Computed values

At the r²SCAN+rVV10 level, a-Ge<sub>31</sub>Si<sub>9</sub>Te<sub>43</sub>S<sub>17</sub> (remark: a learned potential made the glass; this method failed its lab check; its conductivities tend to be low) shows a κ<sub>AF</sub> at room temperature of 0.139 W/m·K and a D<sub>th</sub> at room temperature of 0.112 mm²/s.
According to r²SCAN+rVV10, amorphous 50.4Ta<sub>2</sub>O<sub>5</sub>·19.5TiO<sub>2</sub>·18GeO<sub>2</sub>·12HfO<sub>2</sub> (remark: a learned potential made the glass; this method failed its lab check; its conductivities tend to be low) has a κ<sub>AF</sub> at room temperature of 0.703 W/m·K and a D<sub>th</sub> at room temperature of 0.309 mm²/s.
According to r²SCAN+rVV10, amorphous In80Al13Zn7 oxide (remark: a learned potential made the glass; this method failed its lab check; its conductivities tend to be low) has a κ<sub>AF</sub> at room temperature of 0.798 W/m·K and a D<sub>th</sub> at room temperature of 0.316 mm²/s.
According to r²SCAN+rVV10, amorphous Hf57La23Sr11Si9 oxide (remark: a learned potential made the glass; this method failed its lab check; its conductivities tend to be low) has a κ<sub>AF</sub> at room temperature of 0.709 W/m·K and a D<sub>th</sub> at room temperature of 0.310 mm²/s.
According to r²SCAN+rVV10, a-Ge<sub>5</sub>P<sub>15</sub>Te<sub>45</sub>S<sub>35</sub> (remark: a learned potential made the glass; the alloy has partly unmixed; this method failed its lab check; its conductivities tend to be low) has a κ<sub>AF</sub> at room temperature of 0.131 W/m·K and a D<sub>th</sub> at room temperature of 0.106 mm²/s.
At the r²SCAN+rVV10 level, amorphous Hf59Ta41 oxide (remark: a learned potential made the glass; this method failed its lab check; its conductivities tend to be low) shows a κ<sub>AF</sub> at room temperature of 0.761 W/m·K and a D<sub>th</sub> at room temperature of 0.316 mm²/s.
According to r²SCAN+rVV10, amorphous 39.7Ta<sub>2</sub>O<sub>5</sub>·52.9TiO<sub>2</sub>·7.4Bi<sub>2</sub>O<sub>3</sub> (remark: a learned potential made the glass; this method failed its lab check; its conductivities tend to be low) has a κ<sub>AF</sub> at room temperature of 0.770 W/m·K and a D<sub>th</sub> at room temperature of 0.326 mm²/s.
At the r²SCAN+rVV10 level, a-Ge<sub>27</sub>As<sub>36</sub>Te<sub>37</sub> (remark: a learned potential made the glass; this method failed its lab check; its conductivities tend to be low) shows a κ<sub>AF</sub> at room temperature of 0.149 W/m·K and a D<sub>th</sub> at room temperature of 0.112 mm²/s.
At the r²SCAN+rVV10 level, amorphous 54ZrO<sub>2</sub>·35SiO<sub>2</sub>·11HfO<sub>2</sub> (remark: a learned potential made the glass; this method failed its lab check; its conductivities tend to be low) shows a κ<sub>AF</sub> at room temperature of 0.832 W/m·K and a D<sub>th</sub> at room temperature of 0.363 mm²/s.
At the r²SCAN+rVV10 level, a-SiO<sub>0.545</sub>N<sub>0.97</sub> (remark: a learned potential made the glass; this method failed its lab check; its conductivities tend to be low) shows a κ<sub>AF</sub> at room temperature of 1.27 W/m·K and a D<sub>th</sub> at room temperature of 0.630 mm²/s.